Calculated properties

Crystal	Symmetry	Case	measured	Method	Remark	Result
F3Mn	Pbam	-	F3Mn (monoclinic, C2/c): ordered moment = 4 μB (for Mn, neutron diffraction)	HSE06 hybrid DFT	-	maximum absolute local magnetic moment on Mn (atomic-sphere integration) 3.30 Bohr magnetons
Br6CuU	C2	-	-	r²SCAN+rVV10	-	electron effective mass m* 7.30 m_0
Ba3O9Ta2Ti	P-3m1	nitrogen at the oxygen position (next to 2 Ta), site fraction 1/27	-	HSE12s	-	average DOS within approximately ±0.4 eV of the Fermi level 0.194 states/eV per atom
ordered Ba0.5Sr1.5CoPdN	Fmmm	-0.5% (010) biaxial strain	-	r2SCAN meta-GGA	-	average DOS within approximately ±0.2 eV of the Fermi level 0.397 states/eV per atom; strain-induced change in total energy 0.658 meV per atom; average of the two in-plane principal stresses (tension taken as positive) -1.041 GPa
TlMoH2Br8	P-1	-	-	r²SCAN+U+rVV10	-	abs(m_spin) on Tl (SOC) 0.20 Bohr magnetons; abs(m_spin) on Mo (SOC) 1.56 Bohr magnetons; spin contribution to the total magnetic moment with SOC 1.01 μB per formula unit
O2SbU2	I4/mmm	121Sb Mössbauer spectrum	-	r2SCAN meta-GGA	-	isomer shift at Sb nuclei (InSb standard) 1.28 mm/s; signed quadrupole coupling constant (QCC) of Sb 0.97 mm/s; EFG Vzz (Sb) -2.20 ×10²¹ V/m²; asymmetry parameter of the electric field gradient at Sb 0.79
Ba2CuSe5Zr	Cmc21	-	-	r²SCAN+rVV10	-	first-neighbor distance r(Cu–Se) 2.37 Å; first-neighbor distance r(Zr–Se) 2.65 Å; first-neighbor distance r(Ba–Se) 3.15 Å
ClRe3S4	P21/c	-	-	r²SCAN shifted to the HSE06 gap	-	calculated blueshift of the absorption onset from the bandgap 0.09 eV; threshold energy for direct absorption of 10 per micrometer 3.05 eV; direct absorption coefficient at 589 nm 0.00 per μm; η_max of an ideal 0.5 μm thick solar cell (direct transitions only) 10.1 %
N2WZr	P-6m2	-	-	HSE06 hybrid DFT	-	average DOS within approximately ±0.2 eV of the Fermi level 0.314 states/eV per atom; mean magnitude of the group velocity on the Fermi surface 6.752 10⁵ m/s
Br6CrY	C2	-	-	r²SCAN+U+rVV10	-	electron mass 7° off the [101] direction 1.4 m_0; electron effective mass along the b axis 4.7 m_0; electron mass 6° off the [10−1] direction 20 m_0
AlLa3Se2	Immm	-	-	r²SCAN+rVV10	-	interband imaginary permittivity ε″ at 0.5 eV 31; interband imaginary permittivity ε″ at 0.75 eV 30; interband imaginary permittivity ε″ at 1 eV 24; interband imaginary permittivity ε″ at 1.25 eV 19; interband imaginary permittivity ε″ at 1.5 eV 14; interband imaginary permittivity ε″ at 2 eV 9.0
cubic BP	-	-	-	r²SCAN with HSE06 band edges	-	p-type doping limit above the VBM -0.94 eV; n-type pinning energy below the conduction band minimum -1.01 eV
CrF6K2Rb	P21/c	-	-	r²SCAN+U	-	electron density-of-states effective mass 12 m_0; effective density of states for electrons at T = 300 K 1.1e+21 cm⁻³; gap to the next-higher conduction band in the same spin channel 0.00 eV; exchange splitting between the conduction band minima of the two spin channels 0.84 eV; m*_DOS,h 30 m_0; NV (300 K) 4.1e+21 cm⁻³
ordered CdSe0.25S0.75	R3m	-	-	r²SCAN+rVV10	-	average second-order on-site IFC of Cd atoms 96 N/m; average second-order on-site IFC of Se atoms 130 N/m; average second-order on-site IFC of S atoms 125 N/m
Na4CdU3N8	R-3m	Eu on Na's site, site 3a at 0 0 0	-	r²SCAN with HSE06 band edges	further charges may be stable	zero-phonon line for electron capture in charge state +2 1.30 eV; lattice relaxation energy for electron capture by the +2 charge state 0.20 eV; luminescence band maximum for radiative capture of an electron by the defect with charge +2 1.10 eV; luminescence band width at 300 K for capture of an electron by the defect with charge +2 0.24 eV
Y2In3Si2	C2/m	-	-	r2SCAN meta-GGA	-	interband imaginary permittivity ε″ at 3 eV 18; interband imaginary permittivity ε″ at 5 eV 7.3
Ca4LaTe5	I4/mmm	-	-	r²SCAN+rVV10	-	first-neighbor distance r(Ca–Te) 3.16 Å; first-neighbor distance r(La–Te) 3.18 Å
B8Ta3V	Fmmm	-	-	r2SCAN meta-GGA	-	net magnetization 0.08 μB/atom
EuClF	P4/nmm	-	-	r2SCAN meta-GGA	-	on-site magnetic moment m_Eu 6.77 Bohr magnetons
FePd3Sc4	P4/mmm	-	-	r2SCAN meta-GGA	-	volume per atom 17.5 Å^3/atom
MnO6P2	C2/c	(100) facet, outermost layer O, subsurface P, from the bulk band edges	-	HSE06 hybrid DFT	-	surface electron affinity (EA) 2.62 eV
alpha-Al2O3	R-3c	silicon at the aluminum position complexed with magnesium at the aluminum position	-	PBE0	-	association energy (isolated defects minus complex) for Mg_Al[0] + Si_Al[+1] → (Mg_Al–Si_Al)[+1] 0.22 eV; association energy (isolated defects minus complex) for Mg_Al[−1] + Si_Al[+1] → (Mg_Al–Si_Al)[0] 0.55 eV; association energy (isolated defects minus complex) for Mg_Al[−1] + Si_Al[−1] → (Mg_Al–Si_Al)[−2] -0.07 eV
SrCu2AgSb2	P-3m1	-	-	r2SCAN meta-GGA	-	occupation n_5p per Sb atom 4.3; DOS-weighted average of E − EF over occupied Sb 5p states -2.80 eV
HfPt9Sc2	P4/mmm	-	-	r2SCAN meta-GGA	-	R(450 nm) 60 %; R(550 nm) 59 %; R(633 nm) 57 %; R(650 nm) 55 %